amorphous Zr₀.₅₉Ni₀.₄₁ / r2SCAN meta-GGA (remark: a learned potential made the glass) / density 7.289 g/cm^3 / mean coordination number ⟨r⟩ 12.213 / average distance between bonded atoms 2.937 angstrom / energy of formation from the elements -0.248 eV per atom
CoPtTaV [No. 47] / r2SCAN meta-GGA / Ta 5d PDOS per atom integrated over occupied states 4.1 / normalized first moment of the occupied Ta 5d projected density of states about EF -2.93 eV / V 3d PDOS per atom integrated over occupied states 3.9 / normalized first moment of the occupied V 3d projected density of states about EF -1.93 eV / Co 3d PDOS per atom integrated over occupied states 7.8 / normalized first moment of the occupied Co 3d projected density of states about EF -2.16 eV
BFO₃Pb₂ [No. 176] / r2SCAN meta-GGA / C11 69.3 GPa / C12 23.3 GPa / C13 18.1 GPa / C33 47.5 GPa / C44 16.0 GPa
La₂STe₂ [No. 36], electron transport / r²SCAN + SOC / S (600 K, doping 1e+18 cm⁻³) -531 μV/K / S (600 K, doping 1e+19 cm⁻³) -335 μV/K / S (600 K, doping 1e+20 cm⁻³) -154 μV/K / S (600 K, doping 1e+21 cm⁻³) -38 μV/K
Cd₂Mg₄S₅Se [No. 156], +1.5% shear deformation between [11-20] and [0001] / PBE0 / theoretical Eg^dir 2.975 eV
AgIr₂LiO₆ [No. 146] / vdW-DF-cx / theoretical bandgap 0.0 eV
Br₂Se₂U [No. 12] / r²SCAN+rVV10 / occupied Br 4p band center relative to the valence band maximum -2.97 eV
rhombohedral MgCN₂(01-12) on a monoclinic Ba₃P₁₄(010) substrate / r²SCAN+rVV10 / W_sep 0.400 J/m^2 / closest atomic contact across the interface 2.66 angstrom / interface dipole -0.639 eV
Br₈Li₆Zn [No. 225] / r²SCAN + SOC / spin splitting of the valence band 0.00 meV / valence-band spin-splitting strength αv 0.00 eV Å / conduction-band spin splitting 0.00 meV / k-linear conduction-band spin-splitting coefficient 0.00 eV Å
Li₄NbO₁₂Ta₃ [No. 146] / r2SCAN meta-GGA (remark: without LO-TO splitting) / highest-frequency Γ mode without LO–TO splitting 911 cm-1
Ba₃O₇Rh₂ [No. 139], neutral vacant O site (VO) (site 2 of 3), 24 atoms/cell / DFT (PBEsol) / electronic DOS in a window of about ±0.4 eV centered on the Fermi energy 0.671 states/eV per atom / spin polarization near the Fermi level -18.40 % / total magnetization of the cell 3.158 μB / largest on-site spin moment 0.743 μB
Cl₆NaTl₂Y [No. 148] / HSE06 hybrid DFT / theoretical Eg^dir 5.16 eV / theoretical fundamental gap including spin–orbit effects 4.93 eV / theoretical lowest direct energy gap with spin–orbit effects 4.93 eV